DFT results

We ran hybrid DFT (HSE06) on trigonal Hg3Zn5S6Se2 (space group P3m1, No. 156) and found that its calculated largest energy gap near the Fermi level is 0.702 eV and its calculated E_gap (HOMO-LUMO) is 0.702 eV.